Calculated properties

LuBiPo3 (R3m) was studied in HSE06+D3, where its magnetization M equals 0.00 μB/atom.
Within r²SCAN+rVV10, ZrPtSn (F-43m) is found to have a magnetization M of 0.00 μB/atom.
Ca4PbTi3O12 (P21) was studied in r²SCAN, where its magnetization M equals 0.00 μB/atom.
Within r²SCAN, Cs2LiScCl6 (R-3m) is found to have a magnetization M of 0.00 μB/atom.
Within r²SCAN, V2Co2GaSb (I-42d) is found to have a magnetization M of 0.00 μB/atom.
Within r²SCAN, Sc8MnAl2 (Immm) is found to have a magnetization M of 0.18 μB/atom.
Within r²SCAN, Ba3Rh2IrO9 (R-3m) is found to have a magnetization M of 0.07 μB/atom.
Within r²SCAN, Gd3GaS6 (Cmc21) is found to have a magnetization M of 0.00 μB/atom.
Within r²SCAN, Ca2Hg3CdO6 (C2/m) is found to have a magnetization M of 0.00 μB/atom.
Ni2Fe3Cr(PO4)6 (R3) was studied in r²SCAN+U, where its magnetization M equals 0.17 μB/atom.
Within r²SCAN, NaY7Ag2Si6As4 (R3m) is found to have a magnetization M of 0.00 μB/atom.
Within revPBE, gadolinium aluminate perovskite (Pnma) (remark: in its own antiferromagnetic order) is found to have a magnetization M of 0.00 μB/atom.
Within r²SCAN, ScRuPdSn (F-43m) is found to have a magnetization M of 0.04 μB/atom.
calcium nitride chloride (R-3m) was studied in r²SCAN+rVV10, where its magnetization M equals 0.00 μB/atom.
Within r²SCAN, AuScS2 (R-3m) is found to have a magnetization M of 0.00 μB/atom.
Within r²SCAN+U+rVV10, Fr2VBr6 (I4/mmm) is found to have a magnetization M of 0.11 μB/atom.